DFT results

compound, symmetry, functional, remark, result
GaBiO2Te, I4mm, MACE-MPA-0 (machine-learned potential), -, cell volume 194.5 Å³; number of formula units Z 2
Mn4Fe5, P2_1/m, r²SCAN, -, volume of the unit cell (Z = 2) 227.7 Å³
GaAl3N4, P-43m, AM05, -, cell volume 85.53 Å³; number of formula units Z 1; volume per atom 10.69 Å³
Co4Ni4Cu5Ru, Pm, PBEsol, -, cell volume V 153.7 Å³; number of atoms in the cell 14
RhInSb, F-43m, r²SCAN, -, unit-cell volume (Z = 4) 256.0 Å³; volume per atom 21.33 Å³
TiVGe, P4/nmm, r²SCAN, -, cell volume V (6 atoms) 90.06 Å³
TiAl, R-3m, PBE, -, volume of the unit cell (hexagonal axes) 100.7 Å³; number of formula units Z 3
PbSnTe2, P4/mmm, revTPSS, -, cell volume (Z = 1) 132.4 Å³
Mg4Pt3AuAlGa, P1, r²SCAN+SOC, -, unit cell volume 176.3 Å³; number of formula units Z 1
Bi2In3O5F5, P-1, r²SCAN, -, unit cell volume (Z = 2) 414.0 Å³
Cu2GaAlO4, Pnnm, PBEsol, -, conventional cell volume (16 atoms) 167.0 Å³; volume per atom 10.44 Å³
Ba3Ru2SnO9, Cmmm, PBE, -, volume of the conventional unit cell 410.1 Å³; number of formula units Z 2; volume per atom 13.67 Å³
Ti2Cu12AlNi, Fmm2, MACE-MPA-0 (machine-learned potential), -, volume of the conventional unit cell 805.1 Å³; number of formula units Z 4; volume per atom 12.58 Å³
Ca2Rh3Co2B4, Fmmm, rev-vdW-DF2, -, volume of the conventional unit cell 555.2 Å³; number of atoms in the cell 44; volume per atom 12.62 Å³
Ti2PBi, P6_3/mmc, PBEsol, -, cell volume (8 atoms) 146.1 Å³
PbSnSe2, Pmm2, CHGNet 0.3.0 (machine-learned potential), doubtful, unit cell volume (Z = 1) 115.5 Å³